Calculated properties

Formula  Symmetry  Theory  Net moment without 4f moments [μB per formula unit]
V₂Ho₅O₁₂  P-1  r²SCAN+U  0.00
NdYBr5  P21/m  r²SCAN+rVV10  0.00
PuTmK₂O₆  Fm-3m  r²SCAN  0.00